Simulation summary

According to r2SCAN, Ca2Au3Zn4Ge (P-4m2) has a magnitude of e²qQ/h at the Ge site of 44.2 MHz and a highest zero-field quadrupole resonance frequency of the Ge nuclei of 7.37 MHz. At the r2SCAN level, BaMgPd2In4 (No. 38) shows a magnitude of e²qQ/h at the Mg site of 6.91 MHz and a highest zero-field quadrupole resonance frequency of the Mg nuclei of 1.94 MHz. At the r2SCAN level, BaNbVO6 (P3) shows a magnitude of e²qQ/h at the Nb site of 43.3 MHz, a highest zero-field quadrupole resonance frequency of the Nb nuclei of 7.21 MHz, an electric field gradient V_zz at V of 1.06 ×10²¹ V/m², a η_Q(V) of 0.00, a magnitude of e²qQ/h at the V site of 1.33 MHz and a highest zero-field quadrupole resonance frequency of the V nuclei of 0.285 MHz. According to r2SCAN, Mn2GaC (No. 166) has a magnitude of e²qQ/h at the Ga site of 41.8 MHz, a highest zero-field quadrupole resonance frequency of the Ga nuclei of 20.9 MHz, an electric field gradient V_zz at C of 0.52 ×10²¹ V/m² and a η_Q(C) of 0.00. At the r2SCAN level, ZrTi2CuN (No. 123) shows a magnitude of e²qQ/h at the Ti site of 57.1 MHz, a highest zero-field quadrupole resonance frequency of the Ti nuclei of 12.2 MHz, an electric field gradient V_zz at Cu of 0.92 ×10²¹ V/m², a η_Q(Cu) of 0.00, a magnitude of e²qQ/h at the Cu site of 4.87 MHz and a highest zero-field quadrupole resonance frequency of the Cu nuclei of 2.44 MHz. According to r2SCAN, SrZn(SeO3)2 (P21/c) has a magnitude of e²qQ/h at the Zn site of 12.4 MHz and a highest zero-field quadrupole resonance frequency of the Zn nuclei of 3.32 MHz. At the r2SCAN+rVV10 level, BaCuSe2 (No. 129) shows a magnitude of e²qQ/h at the Cu site of 32.6 MHz and a highest zero-field quadrupole resonance frequency of the Cu nuclei of 16.3 MHz. According to r2SCAN+rVV10, Rb4BeSb2 (No. 166) has a magnitude of e²qQ/h at the Sb site of 39.1 MHz and a highest zero-field quadrupole resonance frequency of the Sb nuclei of 11.7 MHz. At the r2SCAN+rVV10 level, Ba2ZnSb (No. 38) shows a magnitude of e²qQ/h at the Sb site of 145 MHz and a highest zero-field quadrupole resonance frequency of the Sb nuclei of 41.4 MHz. According to r2SCAN, BaIn2F8 (No. 12) has a magnitude of e²qQ/h at the In site of 49.2 MHz and a highest zero-field quadrupole resonance frequency of the In nuclei of 8.15 MHz. According to r2SCAN, MgTaPt2 (No. 25) has a magnitude of e²qQ/h at the Ta site of 1009 MHz and a highest zero-field quadrupole resonance frequency of the Ta nuclei of 216 MHz. According to r2SCAN+rVV10, HfZrS6 (Pm) has a magnitude of e²qQ/h at the Zr site of 3.43 MHz and a highest zero-field quadrupole resonance frequency of the Zr nuclei of 0.999 MHz. According to r2SCAN+rVV10, Tl3Sc2SbSe6 (No. 12) has a magnitude of e²qQ/h at the Sb site of 47.0 MHz and a highest zero-field quadrupole resonance frequency of the Sb nuclei of 14.0 MHz. At the r2SCAN+U level, BaSm2NiO5 (No. 71) shows a magnitude of e²qQ/h at the Ni site of 49.1 MHz and a highest zero-field quadrupole resonance frequency of the Ni nuclei of 24.5 MHz. At the r2SCAN level, La2Zn3Ga4Al (P-4m2) shows a magnitude of e²qQ/h at the Al site of 6.38 MHz and a highest zero-field quadrupole resonance frequency of the Al nuclei of 1.91 MHz. At the r2SCAN level, LaY2In (No. 44) shows a magnitude of e²qQ/h at the In site of 27.8 MHz and a highest zero-field quadrupole resonance frequency of the In nuclei of 4.40 MHz. According to r2SCAN+rVV10, LaCoSn2Bi (No. 123) has a magnitude of e²qQ/h at the Co site of 82.0 MHz, a highest zero-field quadrupole resonance frequency of the Co nuclei of 17.6 MHz, an electric field gradient V_zz at Sn of -45.1 ×10²¹ V/m², a η_Q(Sn) of 0.55, an electric field gradient V_zz at Bi of 42.9 ×10²¹ V/m² and a η_Q(Bi) of 0.00. At the r2SCAN level, BaTi2As2O (No. 123) shows a magnitude of e²qQ/h at the Ti site of 40.3 MHz, a highest zero-field quadrupole resonance frequency of the Ti nuclei of 8.63 MHz, an electric field gradient V_zz at As of -2.35 ×10²¹ V/m², a η_Q(As) of 0.00, a magnitude of e²qQ/h at the As site of 17.7 MHz and a highest zero-field quadrupole resonance frequency of the As nuclei of 8.85 MHz. According to r2SCAN, MoNi6Cu (No. 123) has a magnitude of e²qQ/h at the Cu site of 5.41 MHz and a highest zero-field quadrupole resonance frequency of the Cu nuclei of 2.70 MHz. According to r2SCAN, CaLaInSn (Pmmm) has a magnitude of e²qQ/h at the La site of 36.5 MHz, a highest zero-field quadrupole resonance frequency of the La nuclei of 7.80 MHz, an electric field gradient V_zz at In of -19.1 ×10²¹ V/m², a η_Q(In) of 0.24, a magnitude of e²qQ/h at the In site of 356 MHz and a highest zero-field quadrupole resonance frequency of the In nuclei of 59.1 MHz. According to r2SCAN, LaSc2Ir9 (No. 166) has a magnitude of e²qQ/h at the Sc site of 6.26 MHz and a highest zero-field quadrupole resonance frequency of the Sc nuclei of 1.34 MHz. According to r2SCAN, Zr3NiIr2ZnIn2 (No. 38) has a magnitude of e²qQ/h at the Zn site of 2.73 MHz, a highest zero-field quadrupole resonance frequency of the Zn nuclei of 0.811 MHz, an electric field gradient V_zz at In of 6.85 ×10²¹ V/m², a η_Q(In) of 0.67, a magnitude of e²qQ/h at the In site of 128 MHz and a highest zero-field quadrupole resonance frequency of the In nuclei of 20.5 MHz. At the r2SCAN level, SrNiSn4 (Cmcm) shows a magnitude of e²qQ/h at the Ni site of 3.14 MHz and a highest zero-field quadrupole resonance frequency of the Ni nuclei of 1.60 MHz. According to r2SCAN+rVV10, C12H8Br2GeN2 (No. 15) has a magnitude of e²qQ/h at the Ge site of 58.5 MHz, a highest zero-field quadrupole resonance frequency of the Ge nuclei of 9.59 MHz, an electric field gradient V_zz at Br of 17.8 ×10²¹ V/m², a η_Q(Br) of 0.33, a magnitude of e²qQ/h at the Br site of 133 MHz and a highest zero-field quadrupole resonance frequency of the Br nuclei of 67.6 MHz.